{"compound": "Cd3Mg2Se5", "space_group": "I-4m2", "system": "hydrogen in an interstitial position", "method": "DD-RSH-CAM", "transition level ε(1+/1-) measured from the VBM [eV]": 2.26, "transition level ε(1+/1-) measured down from the CBM [eV]": 0.66}
{"compound": "Al2Ga2P3Sb", "space_group": "P3m1", "method": "MN15-L", "computed direct gap E_g,dir [eV]": 0.527}
{"compound": "As2Ni8Si", "space_group": "C2/m", "method": "r2SCAN", "real part of the dielectric function at 633 nm": -4.4, "imaginary permittivity ε″ at 633 nm": 18}
{"compound": "FeGaIrTa", "space_group": "F-43m", "method": "r2SCAN", "remark": "metallic, and in good metals electrons carry most of the heat", "ratio of bulk modulus to shear modulus": 2.79, "longitudinal wave speed c_L [km/s]": 4.80, "transverse elastic wave velocity v_t [km/s]": 2.36, "average sound speed v_avg [km/s]": 2.65, "Θ_D [K]": 325, "κ_min [W/(m·K)]": 0.90}
{"compound": "Ca15Ir4NiO24", "space_group": "C2", "method": "r²SCAN+U", "g(E_F) [per eV per atom]": 0.19}
{"compound": "Na2PtSe2", "space_group": "Cmc21", "system": "+2.4% axial strain in the [010] direction", "method": "r2SCAN", "lowest optical phonon frequency at Γ (imaginary shown as negative) [cm^-1]": 21.17}
{"compound": "Y2Rh5Sb2", "space_group": "P4/mmm", "system": "121Sb Mössbauer spectrum", "method": "r2SCAN", "δ_IS (Sb, rel. to InSb) [mm/s]": 2.19, "quadrupolar coupling constant at the Sb nucleus [mm/s]": -8.33, "V_zz(Sb) [×10²¹ V/m²]": 19.0, "asymmetry parameter of the electric field gradient at Sb": 0.00}
{"compound": "Ca3Ir4Mg7", "space_group": "C2/m", "method": "r2SCAN", "400–700 nm absorption cross section per volume of a sphere in water in the small-particle limit [μm²/μm³]": 17, "700–1350 nm absorption cross section per volume of a sphere in water in the small-particle limit [μm²/μm³]": 5.2}
{"compound": "YPdCu", "space_group": "C2/m", "method": "r2SCAN", "g(E_F) [per eV per atom]": 0.46}
{"compound": "cubic ClNaO3", "method": "r2SCAN", "constant-volume specific heat (Cv, 298 K) [J/g·K]": 0.863}
{"compound": "BiLa6Sn", "space_group": "P4/mmm", "method": "r2SCAN", "CIELAB lightness L*": 80, "CIELAB a*": 2, "b*": 10, "chroma (C*_ab)": 10}
{"compound": "CdGa4As4Se", "space_group": "R3m", "method": "r2SCAN", "ε_inf": 10.9, "ionic permittivity": 2.47, "refractive index n": 3.30, "birefringence δ": 0.036, "R (below E_g)": 0.286, "α_e [Å³ per formula unit]": 43.6}
{"compound": "Ga3Ge2Mg8", "space_group": "Cmmm", "method": "r2SCAN", "elastic stiffness C11 [GPa]": 96.8, "elastic stiffness C12 [GPa]": 27.0, "elastic stiffness C13 [GPa]": 30.3, "elastic stiffness C22 [GPa]": 98.7, "elastic stiffness C23 [GPa]": 30.3, "elastic stiffness C33 [GPa]": 89.4}
{"compound": "NiPd(NH3)4(C2O4)2·4H2O", "space_group": "I222", "method": "r²SCAN+U+rVV10", "a-axis hole mass m_h,a [m0]": 4.6, "effective mass of holes in the b direction [m0]": 38}
{"compound": "zinc-blende ClCu", "lab value": "formation enthalpy -137.2 kJ/mol", "method": "r2SCAN", "ΔH_f [eV/atom]": -0.55}
{"compound": "HfO12P3Ta", "space_group": "R3c", "method": "r2SCAN", "remark": "signs depend on the cell's orientation", "ionic Pockels tensor component r33^ion [pm/V]": 0.72, "ionic Pockels tensor component r22^ion [pm/V]": -0.30, "ionic Pockels tensor component r13^ion [pm/V]": -0.27, "ionic Pockels tensor component r51^ion [pm/V]": 0.11}
{"compound": "AlCsH6LiRb", "space_group": "P3m1", "method": "r2SCAN", "lowest optical phonon frequency at Γ (imaginary shown as negative) [cm^-1]": 53.95, "mean clamped-ion dielectric constant": 3.044, "long-wavelength index of refraction (isotropic average)": 1.745, "double refraction (n_e − n_o)": 0.011}
{"compound": "Co2Ni3Pd3", "space_group": "P2/m", "system": "-1% uniaxial strain along [010]", "method": "PBEsol", "density of states within about 0.2 eV of the Fermi energy [states/eV per atom]": 1.148, "spin polarization P close to the Fermi level [%]": -68.29, "largest on-site spin moment [μ_B]": 1.837, "E_strain [meV atom⁻¹]": 0.924, "uniaxial tensile stress (negative in compression) [GPa]": -2.595}
{"compound": "CrGa2O8Sb", "space_group": "Cmmm", "method": "r²SCAN+U", "remark": "without LO-TO splitting", "highest phonon wavenumber at q = 0 (without LO–TO splitting) [cm^-1]": 815}
{"compound": "Ag6GaZn", "space_group": "P-1", "method": "r2SCAN", "real part of the dielectric function at 633 nm": -19, "imaginary permittivity ε″ at 633 nm": 9.3}
{"compound": "K2TlInSe4", "space_group": "I-4", "method": "r²SCAN+rVV10", "n(K 3p) per atom summed over filled states": 6.0, "occupied K 3p band centre relative to the VBM [eV]": -13.49, "n(Tl 6s) per atom summed over filled states": 1.2, "occupied Tl 6s band centre relative to the VBM [eV]": -6.37, "n(Tl 6p) per atom summed over filled states": 1.5, "n(In 5s) per atom summed over filled states": 1.0}
{"compound": "CoMgSn", "space_group": "P4/nmm", "method": "HSE06", "density of states within about 0.2 eV of the Fermi energy [states/eV per atom]": 0.231, "spin polarization P close to the Fermi level [%]": 17.27, "largest on-site spin moment [μ_B]": 2.083}
{"compound": "AgCrHfSe4", "space_group": "Imma", "method": "r²SCAN and PBEsol+U", "ε_s": 28.4}
{"compound": "Hf3Nb2B6", "space_group": "Cmmm", "method": "r2SCAN", "mean imaginary part of the interband dielectric function from 800 to 2500 nm": 21}